Calculated properties

Calculations on Hg7Cu in Cmmm with HSE06 yield a volume per atom of 22.9 Å3/atom. Calculations on LaNbSn2 in Cmcm with r²SCAN yield a volume per atom of 26.0 Å3/atom. With r²SCAN+D3(BJ)-ATM, we obtain for titanium orthosilicate (TiSiO4) in Pnc2 a volume per atom of 8.8 Å3/atom. Calculations on Tl2WF7 in Cc with r²SCAN+U yield a volume per atom of 16.8 Å3/atom. Calculations on K4UNp3S8 in R-3m with r²SCAN+rVV10 yield a volume per atom of 27.0 Å3/atom. With r²SCAN+rVV10, we obtain for CdBrCl in P3m1 a volume per atom of 26.7 Å3/atom. With r²SCAN, we obtain for a chemically disordered alloy of Ti5SeTe3 in I4/m a volume per atom of 22.3 Å3/atom. Calculations on Hf4AsPTe4 in C2/m with BEEF-vdW yield a volume per atom of 26.3 Å3/atom. Calculations on Ba2SrSO6 in Fm-3m with PET-OMAD-S (machine-learned potential) yield a volume per atom of 13.5 Å3/atom. Calculations on WRu5 in P-62m with r²SCAN+rVV10 yield a volume per atom of 13.8 Å3/atom. Calculations on Ba2ZnF6 in P-3m1 with HSE06 yield a volume per atom of 14.7 Å3/atom. Calculations on HfFe4Ag in F-43m with PET-OMat-S (machine-learned potential) yield a volume per atom of 13.7 Å3/atom.